With PBEsol, we obtain for Fe₂Co (space group I4/mmm) (pressure: 16 GPa) an average volume per atom of 10.4 Å3/atom.

With r2SCAN, we obtain for Y₄GaGe₃ (space group Pmm2) a formation energy of -0.94 eV/atom.

Calculations on La₃IO₈ (space group Cmcm) with HSE06 yield a calculated smallest valence-to-conduction band separation at the same k-point of 4.25 eV, a bandgap calculated with spin–orbit coupling (SOC) of 4.26 eV and a calculated smallest direct gap including spin–orbit coupling (SOC) of 4.26 eV.

Calculations on holes in the valence band of Y₃PO₃ (space group C2/m) with r2SCAN with spin–orbit coupling yield a Seebeck coefficient α for a doping density of 1e+18/cm³ at 600 K of 648 μV K⁻¹, a Seebeck coefficient α for a doping density of 1e+19/cm³ at 600 K of 450 μV K⁻¹, a Seebeck coefficient α for a doping density of 1e+20/cm³ at 600 K of 256 μV K⁻¹ and a Seebeck coefficient α for a doping density of 1e+21/cm³ at 600 K of 82 μV K⁻¹.

With r2SCAN, we obtain for YCuOSe (space group P4/nmm) an electron Fröhlich coupling constant of 0.979, a polaron binding energy for electrons of 36 meV, a m*_pol (electron) of 0.33 mₑ, a hole Fröhlich parameter αh of 1.89, an E_bind of the hole polaron of 70 meV and a hole-polaron mass m_pol of 1.3 mₑ.

Calculations on a P-Ti₃AlC(100)/B1 MgO(100) stack with r2SCAN+rVV10 (remark: this method failed a lab check: work of separation) yield a separation work of 2.33 J/m².

With r2SCAN+rVV10, we obtain for MgTlP (space group R3̄m) a real part ε1 of the complex permittivity for 633 nm light of 18 and an imaginary relative permittivity (2nk) at 633 nm of 5.6.

Calculations on stannite BeCu₂SnSe₄ with HSE06 yield a calculated minimum vertical band gap of 0.708 eV.

Calculations on substitutional Nb on the Si site in Si₀.₄N₀.₄O₀.₂ glass (mean value for the sites sampled) with r2SCAN (remark: the same calculation in HSE06 failed its lab check in oxides; a learned potential made the glass) yield a (+/0) charge transition level above the VBM of 1.36 eV and a (0/−) charge transition level above the VBM of 2.27 eV.

Calculations on LiCa7Ge3H3 (space group Pnma) with HSE06 yield a calculated band gap of 1.24 eV.

With r2SCAN+U, we obtain for GeVO2 (space group C2/m) a Vzz(Ge) of 7.84 ×10²¹ V/m², an EFG asymmetry parameter η at the Ge site of 0.09, a magnitude of the Ge quadrupole coupling constant of 37.2 MHz, a highest Ge NQR frequency of 6.19 MHz, a Vzz(V) of -7.07 ×10²¹ V/m² and an EFG asymmetry parameter η at the V site of 0.62.

With r2SCAN+rVV10, we obtain for a Th3P4-type Th₃Sb₄(110)/monoclinic SrAl₄O₇(001) stack a separation work of 1.44 J/m², a closest atomic contact across the interface of 2.19 Å and an interface dipole of 1.85 eV.

With r2SCAN, we obtain for Sr₃ScInSb₄ (space group P2₁2₁2₁) a calculated band gap of 0.79 eV.

With r2SCAN+DMFT at 600 K with J = 0.3 eV and a fixed double counting, we obtain for Nb₄Fe₅Sb₄ (space group P4̄3m) (j: 0.3, double counting: fixed, bands: r2scan, kelvin: 600) a smaller of the magnetic-ion shares of the valence and conduction band edge states in DMFT, taken as 0 when no gap exists or a wide band sets it of 0.00 %.

Calculations on KSmSe₄ (space group P4/nbm) with r2SCAN+rVV10 yield a me* in the ab plane of 0.35 mₑ and an electron mass parallel to the c-axis of 4.3 mₑ.

Calculations on a neutral Sc vacancy in ScNiP (space group Pnma) (scandium-rich environment) with r2SCAN yield an unrelaxed defect formation energy of 3.82 eV and a change in total magnetic moment of 0.0 μB.